{"compound": "Li3Cu2FeO6", "space_group": "C2/m", "method": "r2SCAN+U shifted to the HSE06 gap", "refractive index extrapolated to infinite wavelength": 2.44, "high-frequency relative permittivity": 5.93, "n at 589 nm": 2.77, "birefringence Δn at long wavelengths": 0.199, "optical birefringence at 589 nm": 0.256, "photon energy at which the direct absorption coefficient reaches 1 μm⁻¹ [eV]": 2.42}
{"compound": "KPb2SbCl8", "space_group": "P2/m", "method": "r2SCAN+rVV10 shifted to the HSE06 gap", "refractive index extrapolated to infinite wavelength": 2.02, "high-frequency relative permittivity": 4.06, "n at 589 nm": 2.12, "birefringence Δn at long wavelengths": 0.049, "optical birefringence at 589 nm": 0.057, "νd": 13}
{"compound": "anglesite (PbSO4)", "space_group": "Pnma", "method": "r2SCAN shifted to the HSE06 gap", "refractive index extrapolated to infinite wavelength": 1.87, "high-frequency relative permittivity": 3.51, "n at 589 nm": 1.90, "birefringence Δn at long wavelengths": 0.024, "optical birefringence at 589 nm": 0.025, "νd": 45, "observed": "refractive index 1.9 (anglesite, at 589 nm), size of the birefringence 0.017 (anglesite, single crystal, at 589 nm)"}
{"compound": "LaPdCrO6", "space_group": "P-31c", "method": "r2SCAN shifted to the HSE06 gap", "refractive index extrapolated to infinite wavelength": 2.62, "high-frequency relative permittivity": 6.88, "n at 589 nm": 3.19, "birefringence Δn at long wavelengths": 0.256, "optical birefringence at 589 nm": 0.276, "photon energy at which the direct absorption coefficient reaches 1 μm⁻¹ [eV]": 2.05}
{"compound": "double perovskite Pb2MgTeO6", "space_group": "R-3", "method": "r2SCAN shifted to the HSE06 gap", "refractive index extrapolated to infinite wavelength": 2.21, "high-frequency relative permittivity": 4.88, "n at 589 nm": 2.27, "birefringence Δn at long wavelengths": 0.001, "optical birefringence at 589 nm": 0.002, "νd": 26}
{"compound": "NaTlHgF6", "space_group": "P42nm", "method": "r2SCAN shifted to the HSE06 gap", "refractive index extrapolated to infinite wavelength": 1.59, "high-frequency relative permittivity": 2.53, "n at 589 nm": 1.61, "birefringence Δn at long wavelengths": 0.030, "optical birefringence at 589 nm": 0.030, "νd": 32}
{"compound": "Cu3Mn2F12·12H2O", "space_group": "P-1", "method": "r2SCAN+U shifted to the HSE06 gap", "refractive index extrapolated to infinite wavelength": 1.50, "high-frequency relative permittivity": 2.26, "n at 589 nm": 1.52, "birefringence Δn at long wavelengths": 0.068, "optical birefringence at 589 nm": 0.081, "νd": 40}
{"compound": "calcio-olivine (dicalcium silicate)", "method": "r2SCAN shifted to the HSE06 gap", "refractive index extrapolated to infinite wavelength": 1.65, "high-frequency relative permittivity": 2.74, "n at 589 nm": 1.67, "birefringence Δn at long wavelengths": 0.008, "optical birefringence at 589 nm": 0.009, "νd": 62, "observed": "refractive index 1.654 (γ, at 589 nm, greatest principal value), size of the birefringence 0.012 (γ)"}
{"compound": "C17H9Cl2NO3Zn", "space_group": "P-1", "method": "r2SCAN+rVV10 shifted to the HSE06 gap", "refractive index extrapolated to infinite wavelength": 2.04, "high-frequency relative permittivity": 4.15, "n at 589 nm": 2.39, "birefringence Δn at long wavelengths": 0.692, "optical birefringence at 589 nm": 1.251, "photon energy at which the direct absorption coefficient reaches 1 μm⁻¹ [eV]": 2.39}
{"compound": "K2Fe(HPO4)(H2PO4)F2", "space_group": "P21", "method": "r2SCAN+U shifted to the HSE06 gap", "refractive index extrapolated to infinite wavelength": 1.57, "high-frequency relative permittivity": 2.48, "n at 589 nm": 1.59, "birefringence Δn at long wavelengths": 0.048, "optical birefringence at 589 nm": 0.052, "νd": 43}
{"compound": "Cd2MnPaO6", "space_group": "P-1", "method": "r2SCAN+U shifted to the HSE06 gap", "refractive index extrapolated to infinite wavelength": 2.10, "high-frequency relative permittivity": 4.42, "n at 589 nm": 2.16, "birefringence Δn at long wavelengths": 0.116, "optical birefringence at 589 nm": 0.131, "νd": 26}
{"compound": "K3SrF7", "space_group": "Cm", "method": "r2SCAN shifted to the HSE06 gap", "refractive index extrapolated to infinite wavelength": 1.42, "high-frequency relative permittivity": 2.03, "n at 589 nm": 1.45, "birefringence Δn at long wavelengths": 0.211, "optical birefringence at 589 nm": 0.251, "photon energy at which the direct absorption coefficient reaches 1 μm⁻¹ [eV]": 2.86}